| formula | space group | theory | result |
|---|---|---|---|
| BaTi3Bi4 | No. 69 | r²SCAN | cell volume (Z = 8) 1704 Å³ |
| Zn2Si2Bi3Sb | No. 1 | r²SCAN | unit cell volume (Z = 1) 237.3 Å³ |